SnGe7S2Se6 (Pm, No. 6)
functional: rev-vdW-DF2
volume of the conventional unit cell: 374.4 Å³
number of atoms in the cell: 16
volume per atom: 23.40 Å³

diamond-cubic germanium (Fd-3m, No. 227)
functional: GFN1-xTB (tight binding)
cell volume (8 atoms): 195.1 Å³

CdZnSSe (P3m1)
functional: Stillinger-Weber (force field)
unit cell volume: 94.39 Å³
number of atoms in the cell: 4

Rb2ThSnS4 (P2/m, No. 10)
functional: r²SCAN
unit cell volume: 238.5 Å³
number of formula units Z: 1
volume per atom: 29.81 Å³

Zr2ScB6 (R-3m, No. 166)
functional: GGA-PBEsol
volume of the conventional unit cell (hexagonal axes, 27 atoms): 270.2 Å³

dicalcium silicate (Ca2SiO4) (C2/c, No. 15)
functional: r²SCAN
cell volume V (Z = 8): 714.6 Å³

Zn3Te2S (Cmc2_1, No. 36)
functional: MACE-MPA-0+D3(BJ) (machine-learned potential)
volume of the conventional unit cell (24 atoms): 601.5 Å³

KGaTe2 (I4/mcm)
functional: LDA
unit cell volume: 466.9 Å³
number of formula units Z: 4

ScCo4Sn2Ge4 (I-42m, No. 121)
functional: GGA-PBEsol
volume of the unit cell (22 atoms): 345.0 Å³

Fe2CoNi2 (R-3m)
functional: MEAM (force field)
conventional cell volume (hexagonal axes, Z = 3): 170.2 Å³

ZrNb2Mn3 (I4/mmm, No. 139)
functional: GGA-PBEsol
cell volume V: 344.2 Å³
number of formula units Z: 4

ZrMnPt6 (Fm-3m, No. 225)
functional: r²SCAN
unit-cell volume (Z = 4): 501.8 Å³

InGaNSb (Pm)
functional: PET-OMAD-S (machine-learned potential)
cell volume (Z = 2): 174.0 Å³

r-boron nitride (R3m, No. 160)
functional: r2SCAN+rVV10
unit cell volume (hexagonal axes): 52.86 Å³
number of formula units Z: 3

Ca4Ir2Rh2AlGa (C2, No. 5)
functional: r²SCAN
unit cell volume (20 atoms): 407.2 Å³

La2Tc3O9 (C2/c, No. 15)
functional: HSE
unit-cell volume (Z = 4): 728.6 Å³

V8O (P42/mnm)
functional: GGA-PBEsol
unit cell volume (18 atoms): 218.3 Å³

Ba4Ca8AlPb3 (Cm, No. 8)
functional: GGA-PBEsol
unit cell volume (32 atoms): 1239 Å³

Pb3ZrTi2O9 (Pmm2, No. 25)
functional: r²SCAN
cell volume (Z = 1): 204.1 Å³

HYO2 (Pmn21)
functional: GGA-PBEsol
volume of the unit cell: 90.20 Å³
number of formula units Z: 2
volume per atom: 11.28 Å³

ordered Cd0.6Hg0.4Te (R3m, No. 160)
functional: N12
cell volume (hexagonal axes, 30 atoms): 1049 Å³

Sc6C2ON2 (C2/m)
functional: r²SCAN
volume of the conventional unit cell (Z = 2): 288.4 Å³

Ba3Ta6Si4O26 (P-62m, No. 189)
functional: BEEF-vdW
volume of the conventional unit cell (39 atoms): 563.5 Å³
volume per atom: 14.45 Å³

Al3BN2P2 (P3m1)
functional: AM05
cell volume V (8 atoms): 104.5 Å³

SrSb2 (P2_1/m, No. 11)
functional: r²SCAN
cell volume V: 195.7 Å³
number of atoms in the cell: 6

cubic titanium trifluoride
functional: GGA-PBEsol
conventional cell volume: 59.57 Å³
number of formula units Z: 1

ThCo2GeSi (I4mm, No. 107)
functional: r²SCAN
unit cell volume: 161.4 Å³
number of atoms in the cell: 10

InGa5N5Sb (P3m1, No. 156)
functional: MACE-MPA-0 (machine-learned potential)
unit cell volume (Z = 1): 182.5 Å³

Mg4HgZnTe6 (P3m1)
functional: GGA-PBEsol
remark: doubtful: two programs disagree under PBEsol
unit cell volume (12 atoms): 391.8 Å³

silver cobalt oxide (AgCoO2) (R-3m, No. 166)
functional: GGA-PBEsol
unit cell volume (hexagonal axes, 12 atoms): 124.4 Å³

iron(II) oxide (FeO) (P4_2/mmc, No. 131)
functional: GGA-PBE
remark: not the ground state
cell volume: 40.87 Å³
number of formula units Z: 2

KAuTe (F-43m, No. 216)
functional: LDA
unit cell volume (12 atoms): 327.3 Å³